monoclinic Cd3Pb4Te2SSe4 (Cm)
functional: SevenNet-l3i5 (machine-learned potential)
unit-cell volume (Z = 2): 814.5 Å³

ferroelectric lithium tantalate (R3c)
functional: PBEsol
unit-cell volume (hexagonal axes, 30 atoms): 315.8 Å³
volume per atom: 10.53 Å³

Mg5VO6 (C2/m)
functional: BLYP
conventional cell volume: 237.2 Å³
number of atoms in the cell: 24
volume per atom: 9.885 Å³

orthorhombic NiPt2Si (Fmmm)
functional: PBEsol
unit-cell volume (Z = 8): 419.6 Å³
volume per atom: 13.11 Å³

hexagonal Nb3RuS6 (P6322)
functional: LDA
unit cell volume: 326.4 Å³
number of atoms in the cell: 20

trigonal Nb2V (P-3m1)
functional: r2SCAN
unit-cell volume (Z = 1): 49.48 Å³

Pd5CdAs (P4/mmm)
functional: r2SCAN
unit-cell volume: 113.5 Å³
number of formula units Z: 1

WSSe (R3m)
functional: PBE+D3(BJ)
conventional cell volume (hexagonal axes): 166.8 Å³
number of atoms in the cell: 9

tetragonal Mo7Ti (P4/mmm)
functional: EAM (force field)
conventional cell volume (8 atoms): 126.4 Å³
volume per atom: 15.81 Å³

orthorhombic MoTiSi4 (F222)
functional: LDA
unit cell volume: 319.1 Å³
number of atoms in the cell: 24

cubic Hf2SrBaO6 (Fm-3m)
functional: r2SCAN
cell volume: 565.8 Å³
number of formula units Z: 4

cubic ordered Al0.25Ga0.75P (P-43m)
functional: MACE-MPA-0+D3(BJ) (machine-learned potential)
conventional cell volume: 161.9 Å³
number of atoms in the cell: 8

RhCo2 (P-3m1)
functional: SevenNet-0 (machine-learned potential)
unit-cell volume (Z = 1): 35.92 Å³

orthorhombic PdBa9 (Immm)
functional: r2SCAN
cell volume V (Z = 4): 2380 Å³

tetragonal CdBeSi2As4 (I-4)
functional: PBEsol
cell volume (Z = 2): 339.4 Å³

monoclinic V3Cr2Se6 (C2/m)
functional: r2SCAN
unit cell volume: 424.4 Å³
number of atoms in the cell: 22

Ti6Mn3TlCd2 (Cmmm)
functional: r2SCAN
unit cell volume: 382.2 Å³
number of atoms in the cell: 24

monoclinic Tl2ScYSe4 (P2/m)
functional: WC
volume of the unit cell: 214.6 Å³
number of atoms in the cell: 8

monoclinic Pb3Se2Te (P21/m)
functional: PBEsol
unit-cell volume: 359.9 Å³
number of atoms in the cell: 12

rhombohedral NbHfC2 (R-3m)
functional: MACE-MPA-0 (machine-learned potential)
cell volume V (hexagonal axes): 142.9 Å³
number of formula units Z: 3

B2 cesium auride
functional: r2SCAN
cell volume: 78.34 Å³
number of atoms in the cell: 2

orthorhombic OsHoB2 (Pnma)
functional: r2SCAN
unit cell volume: 196.2 Å³
number of formula units Z: 4

triclinic NbPtLaO6 (P-1)
functional: r2SCAN
unit cell volume (Z = 8): 916.6 Å³

GaAl3P3As (R3m)
functional: LDA
unit cell volume (hexagonal axes, 24 atoms): 495.1 Å³